Computed values

InB2P3 in P3m1; PET-MAD-S 1.6 (machine-learned potential); cell volume (Z = 1): 96.45 Å³; volume per atom: 16.08 Å³
BaCaLaNbO6 in No. 82; BEEF-vdW; cell volume (Z = 2): 311.7 Å³; volume per atom: 15.58 Å³